CaPdGaGe2 (I4mm)
functional: r²SCAN
absorption cross section per particle volume (C_abs/V) for a small sphere immersed in water, 400 to 700 nm: 20 μm²/μm³
absorption cross section per particle volume (C_abs/V) for a small sphere immersed in water, 700 to 1350 nm: 3.6 μm²/μm³

CaRu4Si2 (Cmmm)
functional: r²SCAN
absorption cross section per particle volume (C_abs/V) for a small sphere immersed in water, 400 to 700 nm: 6.8 μm²/μm³
absorption cross section per particle volume (C_abs/V) for a small sphere immersed in water, 700 to 1350 nm: 2.0 μm²/μm³

Zr2Ni6Zn (P-3m1)
functional: r²SCAN
absorption cross section per particle volume (C_abs/V) for a small sphere immersed in water, 400 to 700 nm: 14 μm²/μm³
absorption cross section per particle volume (C_abs/V) for a small sphere immersed in water, 700 to 1350 nm: 3.9 μm²/μm³

CoIr (I41/amd)
functional: r²SCAN
absorption cross section per particle volume (C_abs/V) for a small sphere immersed in water, 400 to 700 nm: 7.5 μm²/μm³
absorption cross section per particle volume (C_abs/V) for a small sphere immersed in water, 700 to 1350 nm: 3.2 μm²/μm³

Ca4ScTa3N8 (R-3m)
functional: r²SCAN
absorption cross section per particle volume (C_abs/V) for a small sphere immersed in water, 400 to 700 nm: 4.2 μm²/μm³
absorption cross section per particle volume (C_abs/V) for a small sphere immersed in water, 700 to 1350 nm: 25 μm²/μm³

NbGe (P213)
functional: r²SCAN
absorption cross section per particle volume (C_abs/V) for a small sphere immersed in water, 400 to 700 nm: 12 μm²/μm³
absorption cross section per particle volume (C_abs/V) for a small sphere immersed in water, 700 to 1350 nm: 5.0 μm²/μm³

Sr4Pt3Si (Pmm2)
functional: r²SCAN
absorption cross section per particle volume (C_abs/V) for a small sphere immersed in water, 400 to 700 nm: 19 μm²/μm³
absorption cross section per particle volume (C_abs/V) for a small sphere immersed in water, 700 to 1350 nm: 6.6 μm²/μm³

LaGa2 (I41/amd)
functional: r²SCAN
absorption cross section per particle volume (C_abs/V) for a small sphere immersed in water, 400 to 700 nm: 14 μm²/μm³
absorption cross section per particle volume (C_abs/V) for a small sphere immersed in water, 700 to 1350 nm: 6.6 μm²/μm³

BaIn4F12 (Im-3m)
functional: r²SCAN
absorption cross section per particle volume (C_abs/V) for a small sphere immersed in water, 400 to 700 nm: 1.9 μm²/μm³
absorption cross section per particle volume (C_abs/V) for a small sphere immersed in water, 700 to 1350 nm: 59 μm²/μm³

Sr2Mo3As3 (P-6m2)
functional: r²SCAN
absorption cross section per particle volume (C_abs/V) for a small sphere immersed in water, 400 to 700 nm: 8.5 μm²/μm³
absorption cross section per particle volume (C_abs/V) for a small sphere immersed in water, 700 to 1350 nm: 2.5 μm²/μm³

MgPt2Au8 (C2/m)
functional: r²SCAN
absorption cross section per particle volume (C_abs/V) for a small sphere immersed in water, 400 to 700 nm: 22 μm²/μm³
absorption cross section per particle volume (C_abs/V) for a small sphere immersed in water, 700 to 1350 nm: 4.8 μm²/μm³

Sr2Ir3AuSb4 (P-4m2)
functional: r²SCAN
absorption cross section per particle volume (C_abs/V) for a small sphere immersed in water, 400 to 700 nm: 26 μm²/μm³
absorption cross section per particle volume (C_abs/V) for a small sphere immersed in water, 700 to 1350 nm: 7.3 μm²/μm³